[PBEsol+D3] BaAgBiSeS2 [Pm, No. 6] (remark: doubtful: it includes the strain energy of another functional's geometry): mixing energy relative to BaAgBiSe3 and BaAgBiS3 in the P21/m structure = 11.98 meV atom⁻¹